Simulation summary

* zinc-blende InSb (F-43m): GGA-PBEsol Vickers hardness (empirical estimate) 3.122 GPa, longitudinal speed of sound in a polycrystal 3.518 km/s, transverse speed of sound in a polycrystal 1.910 km/s, elastic Debye temperature 194.6 K; vs experimental value: Knoop hardness 223 kgf/mm² (zincblende, 300 K), longitudinal speed of sound 3.59 km/s (293 K), transverse speed of sound 1.91 km/s (293 K), Debye temperature 203 K
* cubic Ga4NAs3 (#215): PET-OMAD-S (machine-learned potential) Vickers hardness (empirical estimate) 6.872 GPa, longitudinal speed of sound in a polycrystal 5.074 km/s, transverse speed of sound in a polycrystal 2.866 km/s, elastic Debye temperature 353.2 K
* trigonal Al3N2P (#156): GGA-PBEsol Vickers hardness (empirical estimate) 8.966 GPa, longitudinal speed of sound in a polycrystal 8.437 km/s, transverse speed of sound in a polycrystal 4.497 km/s, elastic Debye temperature 633.1 K
* diamond cubic Si (Fd-3m): PET-OMAD-S (machine-learned potential) Vickers hardness (empirical estimate) 7.661 GPa, longitudinal speed of sound in a polycrystal 8.176 km/s, transverse speed of sound in a polycrystal 4.671 km/s, elastic Debye temperature 568.8 K; vs experimental value: Vickers hardness 11.7 GPa (175 g load), longitudinal speed of sound 8.43 km/s (approximate, anisotropic), transverse speed of sound 5.34 km/s, Debye temperature 640 K (diamond, 300 K)